hexagonal Hf3NiSb2Ti3 (space group No. 189)
functional: DFT (r2SCAN)
mean Bader effective charge Q_B of Hf: 1.02 e
mean Bader effective charge Q_B of Ti: 0.94 e
mean Bader effective charge Q_B of Ni: -2.29 e
mean Bader effective charge Q_B of Sb: -1.79 e

cubic BaLa3Mn4O12 (space group No. 229)
functional: r2SCAN+U
mean Bader effective charge Q_B of Ba: 1.56 e
mean Bader effective charge Q_B of La: 2.18 e
mean Bader effective charge Q_B of Mn: 1.85 e
mean Bader effective charge Q_B of O: -1.29 e

triclinic As2CrO7Rb (space group No. 2)
functional: r2SCAN+U
mean Bader effective charge Q_B of Rb: 0.89 e
mean Bader effective charge Q_B of Cr: 1.99 e
mean Bader effective charge Q_B of As: 2.83 e
mean Bader effective charge Q_B of O: -1.22 e

monoclinic Li3Ni4O8 (space group No. 12)
functional: r2SCAN+U
mean Bader effective charge Q_B of Li: 0.91 e
mean Bader effective charge Q_B of Ni: 1.47 e
mean Bader effective charge Q_B of O: -1.07 e

tetragonal Mg4Ni3Sn8 (space group No. 115)
functional: DFT (r2SCAN)
mean Bader effective charge Q_B of Mg: 1.56 e
mean Bader effective charge Q_B of Ni: -0.93 e
mean Bader effective charge Q_B of Sn: -0.43 e

Lu2Ti4O11 (space group C2/c)
functional: DFT (r2SCAN)
mean Bader effective charge Q_B of Lu: 2.28 e
mean Bader effective charge Q_B of Ti: 2.32 e
mean Bader effective charge Q_B of O: -1.26 e

tetragonal AgGa3Sn4Sr2 (space group No. 115)
functional: DFT (r2SCAN)
mean Bader effective charge Q_B of Sr: 1.43 e
mean Bader effective charge Q_B of Ag: -0.54 e
mean Bader effective charge Q_B of Ga: -0.26 e
mean Bader effective charge Q_B of Sn: -0.39 e

orthorhombic Mg10SrZn2 (space group No. 69)
functional: DFT (r2SCAN)
mean Bader effective charge Q_B of Sr: 1.24 e
mean Bader effective charge Q_B of Zn: -2.57 e

orthorhombic CeZn3 (space group No. 63)
functional: DFT (r2SCAN)
mean Bader effective charge Q_B of Ce: 1.32 e
mean Bader effective charge Q_B of Zn: -0.44 e

tetragonal Cr4V5Zn (space group No. 123)
functional: DFT (r2SCAN)
mean Bader effective charge Q_B of V: 0.51 e
mean Bader effective charge Q_B of Cr: -0.45 e
mean Bader effective charge Q_B of Zn: -0.75 e

InSnIBr4 (space group C2/m)
functional: r2SCAN+rVV10
mean Bader effective charge Q_B of In: 1.45 e
mean Bader effective charge Q_B of Sn: 1.10 e
mean Bader effective charge Q_B of I: -0.42 e
mean Bader effective charge Q_B of Br: -0.53 e

tetragonal Au5Mn (space group No. 123)
functional: DFT (r2SCAN)
mean Bader effective charge Q_B of Mn: 1.01 e
mean Bader effective charge Q_B of Au: -0.20 e